[r²SCAN] antiperovskite Ni3CuN: ρ_calc = 8.30 g/cc, energy relative to the most stable decomposition products = -16 meV/atom, E_coh = 4.55 eV per atom, Fermi-level density of states = 0.65 per eV per atom